First-principles data

formula; space group; functional; result
MgCdTe2; Pm; BLYP; "unit cell volume 314.3 Å³; number of formula units Z 2"
Sr2Pd3In; R-3m, rhombohedral; PBEsol; "unit cell volume (hexagonal axes) 381.8 Å³; number of atoms in the cell 18; volume per atom 21.21 Å³"
Zr2MgAl; Cmmm, orthorhombic; PET-OMAD-S (machine-learned potential); "unit cell volume 159.2 Å³; number of formula units Z 2"
GdPd3; Pm-3m, cubic; vdW-DF3-opt2; "unit cell volume (Z = 1) 69.28 Å³; volume per atom 17.32 Å³"
TiAs2O6Cl2; P-3, trigonal; LDA; "unit cell volume (11 atoms) 203.5 Å³; volume per atom 18.50 Å³"
CrB-type ZrAl; Cmcm, orthorhombic; r2SCAN; unit cell volume (Z = 4) 157.0 Å³
MnB4; P21/c; optB86b-vdW; "unit cell volume 144.2 Å³; number of formula units Z 4"
AgZnAlS3; Cm; PET-OMAD-S (machine-learned potential); unit cell volume (12 atoms) 242.6 Å³
Sr4OSe3; R-3m, rhombohedral; r²SCAN+D3(BJ); "unit cell volume (hexagonal axes) 636.1 Å³; number of atoms in the cell 24; volume per atom 26.50 Å³"
PbSnSTe; P21/m; WC; "unit cell volume (Z = 2) 229.2 Å³; volume per atom 28.66 Å³"
K2Ta4Cr2O13; C2/m, monoclinic; PBE+U; unit cell volume (42 atoms) 622.9 Å³
Hg2CuTi-type Mn2CoGe; -; LDA; "unit cell volume (16 atoms) 175.8 Å³; volume per atom 10.99 Å³"